Calculated properties

compound  space group  system  theory  remark  result
Tl(NO3)2  P1  -  r2SCAN  -  electron DOS effective mass 2.7 m_0; electron effective density of states (Nc) at room temperature 1.1e+20 cm^-3; energy separation between the two lowest conduction bands 1.24 eV; effective mass (holes) 8.3 m_0; valence-band density-of-states effective mass 8.6 m_0; VB effective density of states at room temperature 6.3e+20 cm^-3
Pt2Ag3Au2  No. 12  -  r2SCAN  -  reflectance at 450 nm 54 %; reflectance at 550 nm 58 %; reflectance at 633 nm 62 %; reflectance at 650 nm 63 %
calcium azide  No. 70  -  r2SCAN  -  shear modulus G 26 GPa; Young's modulus 67 GPa
Sb(0001) bonded to SrO(110) (rock salt type)  -  -  r2SCAN+rVV10  this method failed a lab check: a work of adhesion's change between two substrates  interface separation energy 0.760 J/m2; work of adhesion (capped at twice the metal surface energy) 0.601 J/m2; equilibrium contact angle 0 deg
Zr2SnO5  C2/c  N on O's site  the study of a defect in HSE06 (with r2SCAN+rVV10's lattice and size correction)  -  HSE06 defect acceptor level above the VBM 0.43 eV; HSE06 ionization energy of the deepest defect level, measured from the nearer band edge 0.43 eV
Na2Ni2PtO6  No. 12  -  r2SCAN+U shifted to the HSE06 gap  -  long-wavelength refractive index 2.31; optical dielectric constant 5.32; optical constant n at 589 nm 2.78; optical anisotropy Δn in the long-wavelength limit 0.497; Δn at 589 nm 1.059; absorption threshold for vertical transitions at α = 1 μm⁻¹ 2.14 eV
Hf4ZnSnN2  P-6m2  -  SevenNet-l3i5 (machine-learned potential)  -  lowest optical-branch frequency at the BZ center (negative for an imaginary mode) 43.62 cm-1
MnCu4  I4/m  -  r2SCAN + spin-orbit coupling  -  spin contribution to the magnetization 0.78 T
Ca4Ga2Sn5  No. 10  -  r2SCAN  -  optical absorption per unit volume of a small spherical particle in water between 400 and 700 nm 17 μm²/μm³; optical absorption per unit volume of a small spherical particle in water between 700 and 1350 nm 3.2 μm²/μm³
C15H8BrNS2  No. 2  -  r2SCAN+rVV10  -  number of electrons in occupied 2p states per C atom 2.8; barycentre of the filled part of the C 2p band referenced to the valence band edge Ev -5.40 eV; number of electrons in occupied 1s states per H atom 0.7; barycentre of the filled part of the H 1s band referenced to the valence band edge Ev -6.45 eV; number of electrons in occupied 2p states per N atom 3.5; barycentre of the filled part of the N 2p band referenced to the valence band edge Ev -4.27 eV
Sr2CaIr  No. 62  (010) facet, 9.7 Å film  HSE06  -  DOS near EF (about ±0.2 eV) 0.321 states/eV per atom
TaPd6Al  No. 123  -  r2SCAN  -  bulk modulus B0 202 GPa
BaAu2(SO4)4  No. 12  at 600 K  r2SCAN  -  cubic anharmonic force as a percentage of the harmonic force at classical thermal displacements 18
MgRuSn2O6  No. 12  -  r2SCAN  doubtful: it relaxed to a cell whose proportions differ from the given one's by over 8%  DOS near EF (about ±0.2 eV) 0.361 states/eV per atom; Voigt–Reuss–Hill shear modulus 50.96 GPa; Hill-averaged Young's modulus 135.1 GPa; maximum local spin moment 0.078 Bohr magnetons; ν (Hill average) 0.326; isotropic aggregate VP 5.462 km/s
Ir2NiGe  No. 69  -  r2SCAN  -  formation energy -0.11 eV/atom
NaNdP2S6  P-1  -  r2SCAN shifted to the HSE06 gap  -  long-wavelength refractive index 2.27; optical dielectric constant 5.13; optical constant n at 589 nm 2.37; optical anisotropy Δn in the long-wavelength limit 0.189; Δn at 589 nm 0.209; Abbe number 17